{"compound": "Zr3Te4Se2", "space_group": "C2/m", "method": "r2SCAN+D4", "net magnetic moment per formula unit [μB]": 0.00}
{"compound": "V4Ba5O15", "space_group": "P-3m1", "method": "PBE+U", "total magnetic moment per formula unit [μB]": 0.00}
{"compound": "Hf6Sc8N9", "space_group": "R3m", "method": "DFT-r2SCAN", "net magnetic moment [μB per formula unit]": 0.00}
{"compound": "Cu13Sc2Ba2", "space_group": "P3m1", "method": "DFT-r2SCAN", "net moment [μB per formula unit]": 0.00}
{"compound": "PdSc2Si", "space_group": "Pmmn", "method": "DFT-r2SCAN", "magnetic moment [μB/formula unit]": 0.00}
{"compound": "Fe6As2P", "space_group": "Imm2", "method": "DFT-PBE", "remark": "another spin order may be lower", "net moment [μB/formula unit]": 9.41}
{"compound": "Mn2Se3", "space_group": "P2_1/m", "method": "DFT-PBEsol", "remark": "another spin order may be lower", "total magnetic moment [μB/formula unit]": 5.37}
{"compound": "MoTi2Ge2", "space_group": "P4/mbm", "method": "DFT-r2SCAN", "total spin moment [μB per formula unit]": 0.00}
{"compound": "UAu2Te6", "space_group": "P2_1/m", "method": "r2SCAN+rVV10", "remark": "the magnetic order is undecided", "magnetic moment [μB/formula unit]": 0.01}
{"compound": "AlCrCl6", "space_group": "R-3", "method": "HSE12s", "remark": "another spin order may be lower", "magnetic moment [μB per formula unit]": 3.00}
{"compound": "ZnFeCo2", "space_group": "P4/mmm", "method": "DFT (LDA)", "remark": "other calculations of this phase find no net moment", "net magnetic moment [μB per formula unit]": 5.05}
{"compound": "W4SiTe8", "space_group": "F-43m", "method": "r2SCAN+rVV10", "net moment per formula unit [μB]": 0.00}
{"compound": "In13Au9Sr4", "space_group": "P-6m2", "method": "DFT-r2SCAN", "total magnetic moment [μB/formula unit]": 0.00}
{"compound": "Ta2Te3", "space_group": "C2/m", "method": "rev-vdW-DF2", "magnetic moment per formula unit [μB]": 0.00}
{"compound": "NiCoW4B4", "space_group": "Pmmm", "method": "DFT-r2SCAN", "net magnetic moment per formula unit [μB]": 0.00}
{"compound": "Hf2O3Se", "space_group": "P2_1/c", "method": "r2SCAN+rVV10", "magnetic moment per formula unit [μB]": 0.00}
{"compound": "MnK2I2Cl4", "space_group": "I4/mmm", "method": "DFT (LDA)", "remark": "another spin order may be lower", "total magnetic moment [μB per formula unit]": 3.00}
{"compound": "AgAuF6", "space_group": "P42/mcm", "method": "DFT-PBE", "magnetic moment per formula unit [μB]": 0.00}
{"compound": "cadmium pyroborate", "space_group": "P-1", "method": "DFT-HSE06", "magnetic moment [μB/formula unit]": 0.00}
{"compound": "GaMn2ZrGe", "space_group": "I4mm", "method": "DFT-r2SCAN", "net moment [μB/formula unit]": 0.00}
{"compound": "TiMgN2", "space_group": "P6_3/mmc", "method": "r2SCAN+rVV10", "net magnetic moment [μB/formula unit]": 0.00}
{"compound": "LaCu3O4", "space_group": "Pm-3n", "method": "DFT-r2SCAN", "magnetic moment [μB/formula unit]": 0.00}
{"compound": "tin niobate", "space_group": "C2/c", "method": "DFT-r2SCAN", "net magnetic moment [μB/formula unit]": 0.00}
{"compound": "VCoPb2O6", "space_group": "C2/m", "method": "PBE+U", "net moment [μB per formula unit]": 0.00}